Computed values

AgInTeS (I212121) by r2SCAN+rVV10 → nearest-neighbour In–S distance 2.51 angstrom, nearest-neighbour Ag–S distance 2.55 angstrom, nearest-neighbour In–Te distance 2.76 angstrom
Pd₃Au₃In₂ (Pmmm, #47) by DFT (r2SCAN) → nearest-neighbour Pd–In distance 2.82 angstrom, nearest-neighbour Pd–Au distance 2.85 angstrom, d_NN(Au–Au) 2.89 angstrom
Sr₄CrN₄ (Pnma, #62) by DFT (r2SCAN) → nearest-neighbour Cr–N distance 1.69 angstrom, nearest-neighbour Sr–N distance 2.41 angstrom
CaMn4O6 (P21) by r2SCAN+U → nearest-neighbour Mn–O distance 1.86 angstrom, nearest-neighbour Ca–O distance 2.26 angstrom
melanothallite (Cu₂OCl₂) by r2SCAN+U → nearest-neighbour Cu–O distance 1.95 angstrom, nearest-neighbour Cu–Cl distance 2.27 angstrom
BaMgAg₂ (R3m, #160) by DFT (r2SCAN) → nearest-neighbour Mg–Ag distance 2.79 angstrom, d_NN(Ag–Ag) 2.83 angstrom, nearest-neighbour Ba–Mg distance 3.41 angstrom
CaDyCuTe₃ (P2₁/m, #11) by r2SCAN+rVV10 → nearest-neighbour Cu–Te distance 2.67 angstrom, nearest-neighbour Dy–Te distance 3.00 angstrom, nearest-neighbour Ca–Te distance 3.17 angstrom
Ca₆As₃O (Cmc2₁, #36) by r2SCAN+rVV10 → nearest-neighbour Ca–O distance 2.21 angstrom, nearest-neighbour Ca–As distance 2.88 angstrom
YIr₄B₄ (P4₂/n, #86) by DFT (r2SCAN) → d_NN(B–B) 1.84 angstrom, nearest-neighbour Ir–B distance 2.08 angstrom, nearest-neighbour Y–B distance 2.87 angstrom
Cr₄RhIr (F-43m, #216) by DFT (r2SCAN) → d_NN(Cr–Cr) 2.30 angstrom, nearest-neighbour Cr–Rh distance 2.74 angstrom, nearest-neighbour Cr–Ir distance 2.75 angstrom
La₂CoCu (Amm2, #38) by DFT (r2SCAN) → nearest-neighbour Co–Cu distance 2.76 angstrom, nearest-neighbour La–Cu distance 2.94 angstrom, nearest-neighbour La–Co distance 3.00 angstrom
NbPdTe₅ (Pnma, #62) by r2SCAN+rVV10 → nearest-neighbour Pd–Te distance 2.68 angstrom, nearest-neighbour Nb–Te distance 2.85 angstrom
BaMnRuP2 (I-4m2) by DFT (r2SCAN) → nearest-neighbour Mn–P distance 2.34 angstrom, nearest-neighbour Ru–P distance 2.34 angstrom, nearest-neighbour Ba–P distance 3.37 angstrom
TaMo₅ (Cmmm, #65) by DFT (r2SCAN) → d_NN(Mo–Mo) 2.71 angstrom, nearest-neighbour Ta–Mo distance 2.75 angstrom
WMnPd14 (P4/mmm) by DFT (r2SCAN) → nearest-neighbour W–Pd distance 2.70 angstrom, d_NN(Pd–Pd) 2.71 angstrom, nearest-neighbour Mn–Pd distance 2.72 angstrom
SrCdSn (P6₃mc, #186) by DFT (r2SCAN) → nearest-neighbour Cd–Sn distance 2.95 angstrom, nearest-neighbour Sr–Cd distance 3.33 angstrom
LaGaSi (P3m1, #156) by DFT (r2SCAN) → nearest-neighbour Ga–Si distance 2.43 angstrom, nearest-neighbour La–Ga distance 3.17 angstrom
Pd6CuGa2 (P42/mnm) by DFT (r2SCAN) → nearest-neighbour Pd–Cu distance 2.52 angstrom, nearest-neighbour Pd–Ga distance 2.59 angstrom
K₄In₂S₅ (P-1, #2) by r2SCAN+rVV10 → nearest-neighbour In–S distance 2.39 angstrom, nearest-neighbour K–S distance 3.00 angstrom
Zr₃CoIr₂Ga₂Al (Amm2, #38) by DFT (r2SCAN) → nearest-neighbour Co–Al distance 2.49 angstrom, nearest-neighbour Co–Ga distance 2.51 angstrom, nearest-neighbour Ir–Al distance 2.69 angstrom, nearest-neighbour Zr–Ir distance 2.76 angstrom
AgGa₅ (P4/mmm, #123) by DFT (r2SCAN) → nearest-neighbour Ag–Ga distance 2.88 angstrom, d_NN(Ga–Ga) 2.88 angstrom
Pd₆SnSb₂ (P-62m, #189) by DFT (r2SCAN) → nearest-neighbour Pd–Sb distance 2.64 angstrom, nearest-neighbour Pd–Sn distance 2.72 angstrom
NiPd3Te2 (Ibam) by DFT (r2SCAN) → nearest-neighbour Ni–Te distance 2.62 angstrom, nearest-neighbour Ni–Pd distance 2.65 angstrom, nearest-neighbour Pd–Te distance 2.74 angstrom
RbAg₂IBr₂ (P2₁/m, #11) by r2SCAN+rVV10 → nearest-neighbour Ag–Br distance 2.69 angstrom, nearest-neighbour Ag–I distance 2.90 angstrom, nearest-neighbour Rb–Br distance 3.42 angstrom
Sc3MnSi3 (C2/m) by DFT (r2SCAN) → nearest-neighbour Mn–Si distance 2.37 angstrom, d_NN(Si–Si) 2.40 angstrom, nearest-neighbour Sc–Si distance 2.77 angstrom
La₂AlSi₂ (P4/mbm, #127) by DFT (r2SCAN) → d_NN(Si–Si) 2.40 angstrom, nearest-neighbour Al–Si distance 2.85 angstrom, nearest-neighbour La–Si distance 3.09 angstrom
ordered Hf₀.₅Zr₁.₅S₃ (C2/m, #12) by DFT (r2SCAN) → nearest-neighbour Hf–S distance 2.53 angstrom, nearest-neighbour Zr–S distance 2.54 angstrom
(NH₄)₂Mg₃(SO₄)₃(OH)₂·2H₂O (Cmc2₁, #36) by r2SCAN+rVV10 → nearest-neighbour H–O distance 0.97 angstrom, nearest-neighbour N–H distance 1.02 angstrom, nearest-neighbour S–O distance 1.47 angstrom, nearest-neighbour Mg–O distance 2.03 angstrom
Ag(C6H6N4)(PF6) (P-1) by r2SCAN+rVV10 → nearest-neighbour N–H distance 1.01 angstrom, nearest-neighbour C–H distance 1.08 angstrom, nearest-neighbour C–N distance 1.33 angstrom, d_NN(C–C) 1.39 angstrom, nearest-neighbour P–F distance 1.61 angstrom, nearest-neighbour Ag–N distance 2.09 angstrom
CsNaSnI₆ (P312, #149) by r2SCAN+rVV10 → nearest-neighbour Sn–I distance 2.88 angstrom, nearest-neighbour Na–I distance 3.13 angstrom, nearest-neighbour Cs–I distance 3.77 angstrom
CaNi₅Sn₃ (Cmcm, #63) by DFT (r2SCAN) → nearest-neighbour Ni–Sn distance 2.46 angstrom, d_NN(Ni–Ni) 2.47 angstrom, nearest-neighbour Ca–Ni distance 3.12 angstrom
MoNCl₃ (P-1, #2) by r2SCAN+rVV10 → nearest-neighbour Mo–N distance 1.67 angstrom, nearest-neighbour Mo–Cl distance 2.26 angstrom